DFT results

glassy In₀.₈₂Si₀.₁₈Ox was studied in r²SCAN (remark: a learned potential made the glass), where its total dielectric constant (electronic + ionic) equals 14.287. PtVNb₆ (#200) was studied in LAK, where its calculated energy band gap equals 0.00 eV.